compound & symmetry & method & centre of gravity of the occupied Te 5p states with respect to the Fermi energy [eV] \\
\hline
CaLa₄Te₅ & I4/m & r²SCAN+rVV10 & -3.97 \\